Sn3GeS2Se6 in P3m1, +2.4% uniaxial strain along [1-100]; HSE12; calculated lowest direct bandgap 1.269 eV
Ni5CuP in P4/mmm, on the lattice of Pt5CuP; GGA-PBEsol; density of electronic states g(E) within roughly 0.2 eV on either side of the Fermi level 1.577 states/eV per atom; near-E_F spin polarization -18.15 %; maximum site-projected spin moment 0.163 μB
yttrium orthoscandate in Ibca, #73, F_O, 16f (0.11, 0.15, 0.87), growth conditions giving the lowest defect formation energy; r²SCAN with HSE06 band edges; E_form at the VBM (q = +1) -4.17 eV; E_form at the VBM (q = 0) 0.43 eV; E_form at the VBM (q = -1) 5.71 eV
Zn₂Ni₃Si in Cmmm, #65; r²SCAN; plasma frequency ω_p 5.83 eV; √⟨v_F²⟩ 5.67 ×10⁵ m/s; resistivity–mean free path product (ρλ) 8.57 ×10⁻¹⁶ Ω m²; ω_p,min 5.45 eV; max. plasma freq. 6.24 eV; ρλ product along the best axis 8.05 ×10⁻¹⁶ Ω m²
tetragonal AgGaSe₂(103)/tetragonal CuInSe₂(103) junction, fit 2; HSE06 (remark: not checked against measurements); ΔE_v (AgGaSe₂ relative to CuInSe₂) -0.39 eV; ΔE_c (AgGaSe₂ relative to CuInSe₂) 0.27 eV
orthorhombic perovskite strontium tin oxide in Pnma, #62, V_Sr; r²SCAN with HSE06 band edges; trap level E_t − E_v (+1/+2) 0.61 eV; trap depth E_c − E_t (+1/+2) 2.93 eV; trap level E_t − E_v (-2/-1) 1.32 eV; trap depth E_c − E_t (-2/-1) 2.21 eV
Sb(0001) on NaF(110) (rock salt structure); r²SCAN+rVV10 (remark: this method failed a lab check: a work of adhesion's change between two substrates); work of interfacial separation per unit area 0.23 J/m²; effective work of adhesion min(W_sep, 2γ_metal) 0.23 J/m²; equilibrium contact angle 104 deg
BeRuTa in P-62m, #189; r²SCAN; R(450 nm) 54 %; R(550 nm) 58 %; R(633 nm) 56 %; R(650 nm) 56 %
LiH₂AsOF₆ in Imma, #74, Mn_Li, substituted fraction x = 1/4; r²SCAN; cell spin magnetic moment 4 μB; maximum site-projected spin moment 4.313 μB
trigonal SnSe₂(0001)/orthorhombic InS(010) junction; r²SCAN+rVV10 with HSE06 band edges; ΔE_v (SnSe₂ relative to InS) 0.345 eV; ΔE_c (SnSe₂ relative to InS) -0.274 eV
TiAlMgS₄ in Imma, #74; r²SCAN; V_zz(Mg) 0.45 ×10²¹ V/m²; η of the EFG at Mg 0.36; magnitude of the Mg quadrupole coupling constant 2.19 MHz; highest-frequency Mg NQR line 0.640 MHz; V_zz(Al) -0.35 ×10²¹ V/m²; η of the EFG at Al 0.65
C₆H₄BO₂Br in C2/c, #15; HSE06; calculated smallest direct band-gap energy E_g,dir 4.62 eV
SnTbGe in Cmcm, #63; r²SCAN; volume-normalized absorption cross section of a small nanosphere in water (400–700 nm) 16 μm²/μm³; volume-normalized absorption cross section of a small nanosphere in water (700–1350 nm) 5.8 μm²/μm³
manganese(IV) oxide in R-3m, #166; r²SCAN+U+rVV10 shifted to the HSE06 gap; index of refraction at 589 nm for light polarized perpendicular to the c-axis 2.81; RI at 589 nm (along c) 2.23 [expt.: MnO2 (phase not stated): refractive index 2.4; MnO2 (pyrolusite, P42/mnm): refractive index 2.4 (at 589 nm)]
Ag3PS4 in Pmn21, Ag vacancy, site 4b at 0.22 0.3 0.45, in the growth that favours it most; r²SCAN with HSE06 band edges; E_form (E_F at midgap) -0.30 eV
ZnBeGe₂As₄ in I-42m, #121, V_Ge, under the most favorable growth conditions for the defect; r²SCAN with HSE06 band edges; E_form at the VBM (q = +2) 2.18 eV; E_form at the VBM (q = +1) 1.95 eV; E_form at the VBM (q = 0) 1.65 eV; E_form at the VBM (q = -1) 2.97 eV